{"formula": "tetragonal magnesium cobalt rhodium carbide (MgCoRh2C)", "sg": "#123", "xc": "DFT-r2SCAN", "energy above the ground-state hull [meV atom⁻¹]": 38, "cohesive energy (E_coh) [eV atom⁻¹]": 5.18, "total density of states (TDOS) at EF [per eV per atom]": 0.38, "bare Sommerfeld coefficient [mJ/(mol K²)]": 4.45, "D_calc [g/cc]": 8.06}
{"formula": "hexagonal scandium ruthenium gallium boride (Sc3Ru3Ga2B)", "sg": "#189", "xc": "DFT-r2SCAN", "energy above the ground-state hull [meV atom⁻¹]": 0.0, "cohesive energy (E_coh) [eV atom⁻¹]": 5.46, "total density of states (TDOS) at EF [per eV per atom]": 0.38, "bare Sommerfeld coefficient [mJ/(mol K²)]": 8.10, "D_calc [g/cc]": 7.25}
{"formula": "rhombohedral intermetallic MnPd2Al4", "sg": "#166", "case": "on the lattice of MnNi2Al4", "xc": "PBEsol+DMFT", "coefficient of the T-linear term in the electronic heat capacity [mJ/(mol K²)]": 35.315}
{"formula": "cubic titanium(IV) sulfide (TiS2)", "sg": "#227", "xc": "DFT-r2SCAN", "lowest zone-center optical phonon frequency (negative if imaginary) [cm-1]": 38.41, "mean coefficient of linear thermal expansion at room temperature [×10⁻⁶ K⁻¹]": 16.01, "Gruneisen gamma at room temperature": 1.390, "Cp at room temperature [J/(mol K)]": 67.98, "third-law entropy at 298.15 K [J/(mol K)]": 77.91, "experiment": "TiS2 (C6, P-3m1): linear thermal expansion coefficient 19.4 10⁻⁶/K (along c, 298 K, Ti1+xS2, x near 0); TiS2 (P-3m1): heat capacity 67.9 J/(mol K) (298.15 K), standard entropy 18.73 cal/(mol K) (298.16 K, includes 1.38 cal/mol/K extrapolated below 54 K, low-temperature calorimetry)"}